Simulation summary

r2SCAN run on ScPtAuIn (F-43m) finished: plasma frequency = 6.48 eV, rms Fermi velocity = 8.12 ×10⁵ m/s, resistivity times mean free path = 9.77 ×10⁻¹⁶ Ω m²
r2SCAN run on Mg2Ag2Bi (P4/mbm) finished: plasma frequency = 6.92 eV, rms Fermi velocity = 9.81 ×10⁵ m/s, resistivity times mean free path = 10.9 ×10⁻¹⁶ Ω m², lowest plasma frequency = 6.55 eV, highest plasma frequency = 7.61 eV, resistivity times mean free path along best axis = 9.61 ×10⁻¹⁶ Ω m²
r2SCAN run on Hf6RhIn2 (P-62m) finished: plasma frequency = 3.45 eV, rms Fermi velocity = 3.18 ×10⁵ m/s, resistivity times mean free path = 14.6 ×10⁻¹⁶ Ω m², lowest plasma frequency = 1.94 eV, highest plasma frequency = 5.31 eV, resistivity times mean free path along best axis = 7.03 ×10⁻¹⁶ Ω m²
r2SCAN+rVV10 run on La2YSb3 (Immm) finished: plasma frequency = 1.36 eV, rms Fermi velocity = 5.02 ×10⁵ m/s, resistivity times mean free path = 136 ×10⁻¹⁶ Ω m², lowest plasma frequency = 1.35 eV, highest plasma frequency = 1.38 eV, resistivity times mean free path along best axis = 133 ×10⁻¹⁶ Ω m²
r2SCAN run on Ti6ZnBi (P-6m2) finished: plasma frequency = 2.20 eV, rms Fermi velocity = 2.39 ×10⁵ m/s, resistivity times mean free path = 25.4 ×10⁻¹⁶ Ω m², lowest plasma frequency = 1.76 eV, highest plasma frequency = 2.88 eV, resistivity times mean free path along best axis = 15.0 ×10⁻¹⁶ Ω m²
r2SCAN run on SrRh6Ge3Si (P-6m2) finished: plasma frequency = 3.16 eV, rms Fermi velocity = 3.81 ×10⁵ m/s, resistivity times mean free path = 21.5 ×10⁻¹⁶ Ω m², lowest plasma frequency = 3.10 eV, highest plasma frequency = 3.27 eV, resistivity times mean free path along best axis = 21.3 ×10⁻¹⁶ Ω m²
r2SCAN run on Ta6Nb3Ru (P21/m) finished: plasma frequency = 4.40 eV, rms Fermi velocity = 3.47 ×10⁵ m/s, resistivity times mean free path = 9.77 ×10⁻¹⁶ Ω m², lowest plasma frequency = 4.28 eV, highest plasma frequency = 4.63 eV, resistivity times mean free path along best axis = 8.79 ×10⁻¹⁶ Ω m²
r2SCAN run on PdPt9Sn2 (P4/mmm) finished: plasma frequency = 3.74 eV, rms Fermi velocity = 2.92 ×10⁵ m/s, resistivity times mean free path = 11.5 ×10⁻¹⁶ Ω m², lowest plasma frequency = 3.30 eV, highest plasma frequency = 3.94 eV, resistivity times mean free path along best axis = 10.8 ×10⁻¹⁶ Ω m²